1. C10H10ClN3O2S (space group #9): r2SCAN+rVV10 electrons per atom (filled shells, N 2p) 3.5, band centre from the valence band top (filled shells, N 2p) -4.79 eV, electrons per atom (filled shells, S 3p) 1.6, band centre from the valence band top (filled shells, S 3p) -7.49 eV, electrons per atom (filled shells, Cl 3p) 5.0, band centre from the valence band top (filled shells, Cl 3p) -3.56 eV
2. RuSbAs (space group #14): r²SCAN electrons per atom (filled shells, Ru 4d) 7.5, band centre from the valence band top (filled shells, Ru 4d) -2.27 eV, electrons per atom (filled shells, Sb 5s) 1.6, band centre from the valence band top (filled shells, Sb 5s) -9.18 eV, electrons per atom (filled shells, Sb 5p) 3.0, band centre from the valence band top (filled shells, Sb 5p) -3.20 eV
3. AuAg2Ba6I3 (space group #12): r2SCAN+rVV10 electrons per atom (filled shells, I 5p) 5.8, band centre from the Fermi level (filled shells, I 5p) -4.97 eV
4. Co3YRa2O7 (space group #10): r2SCAN+U electrons per atom (filled shells, Y 4d) 1.2, band centre from the Fermi level (filled shells, Y 4d) -3.88 eV, electrons per atom (filled shells, Co 3d) 7.1, band centre from the Fermi level (filled shells, Co 3d) -3.94 eV, electrons per atom (filled shells, O 2p) 5.2, band centre from the Fermi level (filled shells, O 2p) -3.15 eV